1. Tl2PbSnF6 [P1]: r²SCAN+rVV10 unit cell volume 185.8 Å³, number of formula units Z 1
2. Ga3Co6Fe [P21/m, monoclinic]: DFT-r2SCAN cell volume V 231.6 Å³, number of formula units Z 2
3. Li2PbNP [P4/mmm]: DFT-PBE unit cell volume (Z = 1) 77.95 Å³
4. La4AsNSe2 [P2/m, monoclinic]: r²SCAN+rVV10 cell volume V (Z = 1) 207.8 Å³, volume per atom 25.97 Å³
5. PbNiCoCd [F-43m, cubic]: LAK unit cell volume 287.6 Å³, number of formula units Z 4
6. SnTi2Hf2S10 [C2/m, monoclinic]: PET-MAD-S 1.6+D3(BJ) (machine-learned potential) unit cell volume 636.1 Å³, number of formula units Z 2
7. SrCaO2 [P4/mmm]: DFT-r2SCAN unit cell volume 62.36 Å³, number of atoms in the cell 4
8. BiCsTeO6 [P312, trigonal]: DFT-r2SCAN volume of the unit cell 173.5 Å³, number of atoms in the cell 9
9. NbAg2RbSe4 [Ama2, orthorhombic]: r²SCAN+rVV10 volume of the unit cell 944.3 Å³, number of formula units Z 4
10. AlNi5Si [P4/mmm, tetragonal]: DFT-r2SCAN volume of the conventional unit cell 80.22 Å³, number of atoms in the cell 7
11. MnFe2Ge [P21/m, monoclinic]: DFT-r2SCAN unit-cell volume 102.5 Å³, number of atoms in the cell 8
12. keatite (SiO2) [P43212]: DFT-PBEsol volume of the conventional unit cell (Z = 12) 516.3 Å³
13. GaHgLiS3 [C2221, orthorhombic]: DFT-HSE06 cell volume V 526.6 Å³, number of formula units Z 4
14. Ta3As5 [Pmmm, orthorhombic]: DFT-PBEsol unit-cell volume (Z = 1) 135.0 Å³
15. BiK3Se4 [Cmmm, orthorhombic]: GAM (remark: doubtful: it relaxed to a cell whose proportions differ from the given one's by over 8%) conventional cell volume 553.7 Å³, number of formula units Z 2, volume per atom 34.61 Å³
16. zinc-blende gallium(III) nitride [F-43m, cubic]: HSEsol conventional cell volume (8 atoms) 89.04 Å³